Task: estimate the GGA-PBE result for TiMnCo in Imma.
Answer: unit cell volume (Z = 4) 151.1 Å³

Q: What does r²SCAN give for Hf<sub>4</sub>Pb<sub>2</sub>C<sub>3</sub> in #164?
A: The unit cell volume is 159.3 Å³ and the number of atoms in the cell is 9.

Q: What does GGA-PBEsol give for TiIrGe in #187?
A: The unit cell volume (3 atoms) is 44.20 Å³ and the volume per atom is 14.73 Å³.

Task: estimate the r²SCAN result for Mo4RuB4 in C2/m.
Answer: unit cell volume 385.9 Å³, number of formula units Z 4 and volume per atom 10.72 Å³

Q: What does r²SCAN give for MoSiC<sub>2</sub> in #186?
A: The unit cell volume is 92.98 Å³ and the number of atoms in the cell is 8.

Q: What does PET-OMAD-S (machine-learned potential) give for B1-MoN in Fm-3m?
A: The unit cell volume is 79.15 Å³ and the number of atoms in the cell is 8.

Q: What does r2SCAN+D3(BJ) give for Ti<sub>5</sub>SSe<sub>5</sub>Te<sub>4</sub> in #156?
A: The unit cell volume (15 atoms) is 354.4 Å³ and the volume per atom is 23.63 Å³.

Q: What does GGA-PBEsol give for TiSiC<sub>2</sub> in #186?
A: The unit cell volume (Z = 2) is 92.60 Å³.

Q: What does GGA-PBEsol give for MnPd<sub>2</sub>Ga in #225?
A: The unit cell volume (Z = 4) is 227.4 Å³.

Task: estimate the r²SCAN result for Sc3Hf2ZrIr6 in C2/m.
Answer: unit cell volume (24 atoms) 409.6 Å³ and volume per atom 17.07 Å³

Q: What does GGA-PBEsol give for Na4Ag3AuTe2Se2 in Fmm2, no. 42?
A: The unit cell volume is 1101 Å³, the number of atoms in the cell is 48 and the volume per atom is 22.93 Å³.

Task: estimate the revTPSS result for Mg<sub>3</sub>HgO<sub>4</sub> in #65.
Answer: unit cell volume 174.5 Å³ and number of atoms in the cell 16

Q: What does rVV10 give for CH<sub>6</sub>F<sub>6</sub>N<sub>3</sub>P in #166?
A: The unit cell volume (hexagonal axes) is 938.3 Å³ and the number of formula units Z is 6.

Q: What does SevenNet-l3i5 (machine-learned potential) give for NaAlS<sub>2</sub> in #156?
A: The unit cell volume (Z = 1) is 96.98 Å³.

Task: estimate the r2SCAN+rVV10 result for YCF<sub>7</sub> in #140.
Answer: unit cell volume (36 atoms) 385.2 Å³

Task: estimate the PET-MAD-S 1.6 (machine-learned potential) result for Hf<sub>3</sub>TiRh<sub>2</sub> in #123.
Answer: unit cell volume 107.8 Å³ and number of atoms in the cell 6

Task: estimate the PET-OMat-S (machine-learned potential) result for α-LiBO<sub>2</sub>.
Answer: unit cell volume (16 atoms) 156.1 Å³

Q: What does GGA-PBEsol give for Ti<sub>5</sub>B<sub>2</sub>Si in #140?
A: The unit cell volume is 419.9 Å³ and the number of formula units Z is 4.

Task: estimate the r2SCAN+rVV10 result for IrSbTe<sub>4</sub> in #1.
Answer: unit cell volume 2034 Å³ and number of formula units Z 12

Task: estimate the GGA-PBEsol result for Ti<sub>2</sub>NbVO<sub>8</sub> in #47.
Answer: unit cell volume (12 atoms) 127.3 Å³

Q: What does r2SCAN+SOC give for Sn<sub>5</sub>SSe<sub>3</sub>Te in #107?
A: The unit cell volume is 567.6 Å³ and the number of formula units Z is 2.

Q: What does r²SCAN give for MoBi<sub>2</sub> in #140?
A: The unit cell volume (12 atoms) is 284.2 Å³ and the volume per atom is 23.68 Å³.

Q: What does vdW-DF-cx give for InCu<sub>2</sub>PSe<sub>4</sub> in #121?
A: The unit cell volume is 387.6 Å³ and the number of formula units Z is 2.

Task: estimate the SevenNet-0 (machine-learned potential) result for B<sub>4</sub>N<sub>2</sub>PAs in #156 (remark: doubtful: it relaxed to a cell whose proportions differ from the given one's by over 8%).
Answer: unit cell volume 71.90 Å³ and number of formula units Z 1

Q: What does r²SCAN give for NbMoPd<sub>4</sub> in #47?
A: The unit cell volume is 91.32 Å³ and the number of formula units Z is 1.

Q: What does HSEsol give for VRh in #63?
A: The unit cell volume (Z = 8) is 207.2 Å³.

Q: What does r2SCAN+D4 give for ThZr<sub>3</sub>S<sub>8</sub> in #164?
A: The unit cell volume (Z = 1) is 299.2 Å³.

Task: estimate the GGA-PBE result for MgZnTe2 in P3m1.
Answer: unit cell volume 128.0 Å³ and number of formula units Z 1

Task: estimate the r2SCANh result for Al<sub>4</sub>Si<sub>3</sub>O<sub>12</sub> in #63.
Answer: unit cell volume (76 atoms) 693.1 Å³ and volume per atom 9.120 Å³

Task: estimate the r2SCAN+D3(BJ) result for Hf<sub>4</sub>TaNbSe<sub>6</sub>Te<sub>6</sub> in #1.
Answer: unit cell volume 486.2 Å³ and number of formula units Z 1

Task: estimate the r²SCAN result for MgNb<sub>2</sub>Rh<sub>3</sub>Bi<sub>3</sub> in #9.
Answer: unit cell volume 752.4 Å³ and number of atoms in the cell 36

Q: What does GGA-PBE give for Cs<sub>2</sub>GeI<sub>6</sub> in #225?
A: The unit cell volume is 1653 Å³ and the number of formula units Z is 4.